At the r2SCAN+U level, monoclinic Na2FeH2F8 (C2/m) shows a μ_0M_s of 0.33 T.
According to HSE, a neutral ruthenium-on-gallium antisite in cubic VRu2Ga (Fm-3m) (relative to the pure elements, supercell of 32 atoms) (remark: doubtful: it includes the strain energy of another functional's geometry) has a ΔEf of 3.8 eV.